HSE06 hybrid DFT predicts that a (010)-oriented SrSbF5 surface (space group Pbcm) (top layer 2 F, then Sb, from the bulk band edges) has a surface electron affinity (EA) of 1.73 eV.